Computed values

Formula & Symmetry & Theory & Remark & ω$_{LO}$,max [cm^-1] \\
\hline
Ba$_{2}$CrO$_{4}$ & No. 14 & r2SCAN+U and HSE06 & - & 815 \\
La5Y11O24 & P1 & r2SCAN & - & 595 \\
ZnGaVO4 & C2/m & r2SCAN+U and HSE06 & - & 703 \\
BaFe$_{2}$O(BO$_{3}$)$_{2}$ & No. 155 & r2SCAN+U and HSE06 & - & 1369 \\
Cr2ZrO8 & P-3m1 & r2SCAN and r2SCAN+rVV10 & has imaginary modes & 1096 \\
Na$_{2}$AuSb & No. 63 & r2SCAN and r2SCAN+rVV10 & - & 211 \\
RbAg$_{3}$S$_{2}$ & No. 12 & r2SCAN & - & 270 \\
BaTaVO$_{6}$ & No. 143 & r2SCAN & - & 832 \\
BaBiO(BO$_{3}$) & No. 12 & r2SCAN & - & 1355 \\
rhombohedral EuOF & - & r2SCAN and HSE06 & - & 547 \\
matlockite-type BaIF & P4/nmm & r2SCAN and r2SCAN+rVV10 & - & 309 \\
CrSO$_{4}$·5H$_{2}$O & No. 2 & r2SCAN+U+rVV10 and HSE06 & - & 3659 \\
La$_{4}$FeGa$_{3}$O$_{12}$ & No. 2 & r2SCAN+U and HSE06 & - & 684 \\
BaSn$_{2}$O$_{2}$(OH)$_{2}$ & No. 11 & r2SCAN and r2SCAN+rVV10 & - & 3667 \\
CdCl2-type NiCl$_{2}$ & - & r2SCAN+U+rVV10 and HSE06 & - & 301 \\
SmAlO$_{3}$ & No. 62 & r2SCAN & - & 754 \\
AgInGeS₄ & I4̄ & r2SCAN and r2SCAN+rVV10 & - & 411 \\
W$_{3}$Se$_{4}$S$_{2}$ & No. 187 & r2SCAN and r2SCAN+rVV10 & - & 426 \\
Sb$_{2}$Si$_{3}$O$_{9}$ & No. 176 & r2SCAN and r2SCAN+rVV10 & - & 1126 \\
usovite-type Ba$_{2}$CaCuCr$_{2}$F$_{14}$ & - & r2SCAN+U and HSE06 & - & 626 \\
anorthite (CaAl$_{2}$Si$_{2}$O$_{8}$) & No. 2 & r2SCAN & - & 1197 \\
V$_{2}$Fe$_{3}$Ge$_{2}$ & No. 160 & r2SCAN & - & 398 \\
La2CoCrO6 & R-3 & r2SCAN+U and HSE06 & - & 709 \\
EuPSe$_{3}$ & No. 14 & r2SCAN+rVV10 and HSE06 & - & 468 \\
PtF$_{4}$ & No. 43 & r2SCAN & - & 688 \\
CaMg$_{3}$O$_{4}$ & No. 47 & r2SCAN & - & 701 \\
Ba$_{2}$NH & No. 166 & r2SCAN & - & 800 \\
CuNi$_{2}$(PO$_{4}$)$_{2}$ & No. 14 & r2SCAN+U and HSE06 & - & 1165 \\
La3YO6 & Ia-3 & r2SCAN & - & 551 \\
SrGdCuSe$_{3}$ & No. 62 & r2SCAN+rVV10 and PBEsol & - & 204 \\
ZnGa$_{2}$TeSe$_{3}$ & No. 1 & r2SCAN and r2SCAN+rVV10 & - & 268 \\
Cu$_{2}$ZnSnSeS$_{3}$ & No. 1 & r2SCAN & - & 347 \\